Formula, Space group, Theory, Volume [Å³ per atom]
V₃Ru₃Ir₂ intermetallic, Pmmm, r²SCAN, 13.6